Computed values

* hexagonal NaZnGe (P63/mmc, No. 194): DFT (PBE) density 4.42 g/cm³, energy above competing phases 71 meV/atom, cohesive energy 2.02 eV/atom, states at Fermi level 0.36 per eV per atom
* rhombohedral HfTaN2 (R-3m, No. 166): DFT (r2SCAN) density 14.53 g/cm³, energy above competing phases 197 meV/atom, cohesive energy 7.42 eV/atom, states at Fermi level 0.32 per eV per atom
* Hf4N5I (P-3m1): DFT (PBE) density 10.22 g/cm³, cohesive energy 6.71 eV/atom
* monoclinic Na3NiO3 (Cc, No. 9): DFT (r2SCAN) density 3.09 g/cm³, energy above competing phases 51 meV/atom, cohesive energy 3.69 eV/atom
* cubic AgBa2IO6 (Fm-3m, No. 225): DFT (PBE) density 6.44 g/cm³, energy above competing phases 16 meV/atom, cohesive energy 4.07 eV/atom
* tetragonal RaPd2Bi2 (P4/nmm, No. 129): DFT (r2SCAN) density 10.40 g/cm³, energy above competing phases -36 meV/atom, cohesive energy 3.47 eV/atom, states at Fermi level 0.57 per eV per atom
* NiZnSb2 (P-3m1): DFT (r2SCAN) density 7.76 g/cm³, energy above competing phases 67 meV/atom, cohesive energy 2.93 eV/atom, states at Fermi level 0.38 per eV per atom
* monoclinic Co2GaAl4 (C2/m, No. 12): DFT (r2SCAN) density 5.03 g/cm³, energy above competing phases 33 meV/atom, cohesive energy 4.15 eV/atom, states at Fermi level 0.28 per eV per atom
* Cs2BaVBr6 (P21/c): DFT (PBE) density 4.03 g/cm³, energy above competing phases 61 meV/atom, cohesive energy 3.33 eV/atom
* orthorhombic TiSCl (Pmmn, No. 59): rev-vdW-DF2 density 3.29 g/cm³, energy above competing phases 15 meV/atom, states at Fermi level 0.52 per eV per atom
* cubic Ca3Pt4In4 (I-43m, No. 217): DFT (r2SCAN) density 8.46 g/cm³, cohesive energy 4.23 eV/atom, states at Fermi level 0.314 per eV per atom
* HfTiO4 (P2/c): DFT (PBE) density 7.06 g/cm³, energy above competing phases 29 meV/atom, cohesive energy 7.26 eV/atom; vs experiment: HfTiO4 (Pbcn): density = 7.21 g/cm³
* hexagonal ordered Hf0.5Ti0.5B2 (P6/mmm, No. 191): DFT (r2SCAN) density 8.11 g/cm³, energy above competing phases 12 meV/atom, cohesive energy 7.05 eV/atom, states at Fermi level 0.11 per eV per atom
* monoclinic Cu4Be3B3S10 (C2, No. 5): DFT (PBE) density 3.58 g/cm³, energy above competing phases 9 meV/atom, cohesive energy 4.27 eV/atom, states at Fermi level 0.51 per eV per atom
* tetragonal TiFe5Si4 (I4/mmm, No. 139): DFT (r2SCAN) density 6.90 g/cm³, energy above competing phases 3 meV/atom, cohesive energy 5.05 eV/atom, states at Fermi level 0.097 per eV per atom
* tetragonal LiY2S2F3 (P4mm, No. 99): DFT (r2SCAN) density 4.01 g/cm³, energy above competing phases 34 meV/atom, cohesive energy 5.57 eV/atom
* orthorhombic RbLi2F3 (Cmc21, No. 36): DFT (r2SCAN) density 3.31 g/cm³, energy above competing phases 9 meV/atom, cohesive energy 4.15 eV/atom
* triclinic (HF)3(NF3) (P1, No. 1): r2SCAN+D4 density 1.78 g/cm³, energy above competing phases 16 meV/atom
* cubic CsBaSb (F-43m, No. 216): DFT (r2SCAN) density 4.11 g/cm³, cohesive energy 2.61 eV/atom
* orthorhombic PrRh3Si2 (Imma, No. 74): r2SCAN+rVV10 density 8.68 g/cm³, energy above competing phases -49 meV/atom, states at Fermi level 0.16 per eV per atom
* Ba2AgGe (Pmmn): DFT (PBE) density 5.34 g/cm³, energy above competing phases 65 meV/atom, cohesive energy 2.90 eV/atom, states at Fermi level 0.87 per eV per atom
* tetragonal Sr2PdH2O2 (I4/mmm, No. 139): DFT (r2SCAN) density 5.86 g/cm³, energy above competing phases 93 meV/atom, cohesive energy 4.24 eV/atom, states at Fermi level 0.17 per eV per atom
* cubic ordered Hg0.25Zn0.75Te (P-43m, No. 215): r2SCAN+rVV10 density 6.34 g/cm³, energy above competing phases 10 meV/atom, cohesive energy 2.41 eV/atom
* tetragonal Li2Ag2IrO4 (P42/m, No. 84): DFT (r2SCAN) density 7.31 g/cm³, energy above competing phases 214 meV/atom, cohesive energy 3.95 eV/atom
* orthorhombic Cs5Ni4O9 (Immm, No. 71): DFT (r2SCAN) density 4.24 g/cm³, energy above competing phases 59 meV/atom, cohesive energy 3.89 eV/atom, states at Fermi level 0.19 per eV per atom
* triclinic FeOCl·2H2O (P1, No. 1): DFT (r2SCAN) density 2.49 g/cm³, energy above competing phases 74 meV/atom, cohesive energy 3.75 eV/atom
* hexagonal RbBr5 (P63/mmc, No. 194): r2SCAN+rVV10 density 3.64 g/cm³, energy above competing phases 75 meV/atom, cohesive energy 2.01 eV/atom
* monoclinic NaSO3F·H2O (Cc, No. 9): r2SCAN+rVV10 density 2.22 g/cm³, energy above competing phases 27 meV/atom, cohesive energy 4.00 eV/atom
* orthorhombic CsHgP (Cmcm, No. 63): r2SCAN+rVV10 density 5.61 g/cm³, energy above competing phases 82 meV/atom, cohesive energy 2.07 eV/atom
* Li5BiS4 (R-3m): r2SCAN+D4 density 3.37 g/cm³, states at Fermi level 0.043 per eV per atom
* rhombohedral Ni2MnGeO6 (R3, No. 146): r2SCAN+U density 5.92 g/cm³, energy above competing phases 16 meV/atom
* rhombohedral V5C3As2 (R-3m, No. 166): DFT (PBE) density 6.46 g/cm³, energy above competing phases 34 meV/atom, cohesive energy 6.15 eV/atom, states at Fermi level 0.70 per eV per atom